DFT results

Within DFT-r2SCAN, O₂Ru [P4₂/mnm, #136] is found to have a unit cell volume of 62.35 Å³ and a number of formula units Z of 2.

Ga3Al3PSb5 [P3m1] was studied in DFT (LDA), where its cell volume equals 323.0 Å³, its number of atoms in the cell equals 12 and its volume per atom equals 26.92 Å³.

HfCoZn [Cmcm] was studied in rMS-RPBEl, where its conventional cell volume (Z = 4) equals 177.6 Å³ and its volume per atom equals 14.80 Å³.

Within DFT-r2SCAN, IrO₄Sr [Cm, #8] is found to have a volume of the conventional unit cell of 558.7 Å³ and a number of atoms in the cell of 36.

2H-WTe2 [P63/mmc] was studied in optB88-vdW, where its unit cell volume (6 atoms) equals 161.7 Å³.

Within DFT-HSE06, Ge₄Ir₅Ni [Pm, #6] is found to have a volume of the conventional unit cell of 154.8 Å³ and a number of atoms in the cell of 10.

Within r2SCANh, Ba₇Bi₃KSe₃ [R3, #146] is found to have a cell volume (hexagonal axes) of 1660 Å³ and a number of formula units Z of 3.

Within DFT-r2SCAN, BLaRh [C2/m, #12] is found to have a cell volume V of 225.2 Å³, a number of atoms in the cell of 12 and a volume per atom of 18.77 Å³.

Within DFT-HSE06, GeO₂ [C2/m, #12] is found to have a unit cell volume of 175.5 Å³ and a number of atoms in the cell of 18.

TeZn [P3m1, #156] was studied in DFT-r2SCAN, where its conventional cell volume (Z = 8) equals 457.3 Å³.

Hf₃PdSb₇ [Pmm2, #25] was studied in DFT-r2SCAN, where its cell volume (Z = 1) equals 263.1 Å³.

Within DFT-r2SCAN, Lu6CoRhNi4 [I4/mmm] is found to have a unit cell volume of 426.9 Å³ and a number of formula units Z of 2.